When SnSrF6 in R-3 is calculated with r²SCAN, the calculated minimum direct energy gap is 6.71 eV and the calculated electronic band gap Eg with SOC included is 6.70 eV.